Simulation summary

Ca2MgSi3 [R-3m]; PET-MAD-S 1.6 (machine-learned potential); cell volume V (hexagonal axes) 357.8 Å³; number of atoms in the cell 18
CuP3O9 [No. 9]; r2SCAN; cell volume V 612.0 Å³; number of atoms in the cell 52
Cr2MnAuN [No. 25]; r2SCAN; cell volume V 65.00 Å³; number of atoms in the cell 5; volume per atom 13.00 Å³
UB6O12 [No. 148]; r2SCAN+rVV10; cell volume V (hexagonal axes, Z = 3) 639.0 Å³
Pd5Au6Sb [No. 123]; r2SCAN; cell volume V (12 atoms) 199.4 Å³
CaInI3 [Cmcm]; vdW-DF3-opt1; cell volume V (Z = 4) 757.9 Å³
DyNiGe2 [Immm]; r2SCAN; cell volume V (32 atoms) 555.5 Å³; volume per atom 17.36 Å³
CaNi4B [No. 191]; PBEsol; cell volume V 288.7 Å³; number of formula units Z 4
C18H14N2O4Zn [C2/c]; r2SCAN+rVV10; cell volume V 1621 Å³; number of atoms in the cell 156
Rb4AgCu3F12 [No. 139]; r2SCAN+U; cell volume V 583.6 Å³; number of atoms in the cell 40
Na14Ho13F53 [No. 1]; r2SCAN0; cell volume V 1027 Å³; number of formula units Z 1
Mg3Ir [P63/mmc]; PET-OMAD-S (machine-learned potential); cell volume V (8 atoms) 136.3 Å³